Bi2 In1 (P4/nmm, #129) by r2SCAN meta-GGA → unit-cell volume (6 atoms) 192.4 Å³
Ti2AlN MAX phase by BLYP → cell volume V 110.6 Å³, number of atoms in the cell 8
C3 Ti1 Zr2 (Immm, #71) by DFT (PBE) → cell volume (Z = 2) 145.3 Å³
Ge1 O8 Si2 Sn1 (Pmmm, #47) by rigid-ion Morse (force field) → cell volume (12 atoms) 113.9 Å³
Cu1 F4 Ni1 (P2_1/c, #14) by r²SCAN+U → volume of the unit cell (Z = 2) 134.4 Å³, volume per atom 11.20 Å³
YInN2 (P4/mmm) by DFT (PBEsol) → unit cell volume 54.25 Å³, number of atoms in the cell 4, volume per atom 13.56 Å³
Cl2 F5 Fe2 Rb1 (I4/mmm, #139) by r²SCAN+rVV10 → unit cell volume 343.8 Å³, number of atoms in the cell 20
Ag6 As2 O9 (I4/mmm, #139) by r2SCAN meta-GGA → unit cell volume (Z = 2) 483.8 Å³
wurtzite CdSe (P6_3mc, #186) by SevenNet-l3i5 (machine-learned potential) → cell volume 119.9 Å³, number of formula units Z 2, volume per atom 29.98 Å³
S1 Se1 Te1 Zn3 (P3m1, #156) by Stillinger-Weber (force field) → conventional cell volume (6 atoms) 143.4 Å³, volume per atom 23.90 Å³
Ag2 Ge1 Hg1 O1 S1 Te2 (P1, #1) by DFT (PBEsol) → volume of the unit cell 184.8 Å³, number of atoms in the cell 8
Ba1 Cu2 S4 Si1 (P3_121, #152) by HSE06 hybrid DFT → volume of the conventional unit cell 508.8 Å³, number of formula units Z 3
Ru1 Ta2 (P-3m1, #164) by r2SCAN meta-GGA → conventional cell volume (Z = 2) 97.87 Å³
Mg3 O4 Zn1 (P2_1/m, #11) by DFT (PBE) → volume of the unit cell 155.8 Å³, number of formula units Z 2
Fe3 K2 Se4 (Ibam, #72) by r2SCAN meta-GGA → volume of the unit cell (36 atoms) 866.9 Å³
C1 Cu1 Mo2 (P6_3/mmc, #194) by MS-B86bl → conventional cell volume (8 atoms) 102.4 Å³
HfTiInAl (P4mm) by r2SCAN meta-GGA → unit cell volume 74.98 Å³, number of formula units Z 1, volume per atom 18.75 Å³
Fe3Al (Fm-3m) by r2SCAN meta-GGA → cell volume V 193.9 Å³, number of formula units Z 4
ZnAlSbTe (Cm) by HSE06 hybrid DFT → unit cell volume (Z = 2) 233.6 Å³
Nb5Cr (Cmmm) by MACE-MPA-0 (machine-learned potential) → unit cell volume (Z = 2) 205.1 Å³
hcp Al by DFT (PBEsol) → volume of the unit cell 32.63 Å³, number of atoms in the cell 2
Zn2SnSiO6 (R3) by rigid-ion Morse (force field) → cell volume (hexagonal axes) 295.9 Å³, number of formula units Z 3
Br6 Hg1 Mn1 Na2 (R3, #146) by r²SCAN+U+rVV10 → conventional cell volume (hexagonal axes, Z = 3) 833.1 Å³, volume per atom 27.77 Å³
Ag4 Al5 Ni1 (P3m1, #156) by EAM (force field) (remark: doubtful: it relaxed to a cell whose proportions differ from the given one's by over 8%) → conventional cell volume 163.5 Å³, number of formula units Z 1
Cd3 Ga4 Sr2 Zn1 (P-4m2, #115) by PET-OMat-S (machine-learned potential) → cell volume V 240.0 Å³, number of formula units Z 1
Al1 Ba2 Si3 (P-6m2, #187) by r2SCAN meta-GGA → unit cell volume 160.1 Å³, number of atoms in the cell 6
Ag6 As1 P1 Te8 (Pm, #6) by r2SCAN meta-GGA → unit cell volume (16 atoms) 493.8 Å³
Au9 Cu1 (P2/m, #10) by r2SCAN meta-GGA → volume of the conventional unit cell 170.1 Å³, number of atoms in the cell 10
Ag1 Cu4 Sb3 Sr2 (P-4m2, #115) by r2SCAN meta-GGA → volume of the conventional unit cell 215.6 Å³, number of formula units Z 1
Hf1 O6 Pb1 Sr2 (I4/m, #87) by AM05 → cell volume (20 atoms) 284.7 Å³, volume per atom 14.23 Å³
L12 Pt3Pb (Pm-3m, #221) by r2SCAN meta-GGA → unit cell volume (Z = 1) 68.60 Å³
BaPbSr2Hf4O12 (I4/mmm) by DFT (PBE) → unit cell volume (Z = 2) 579.3 Å³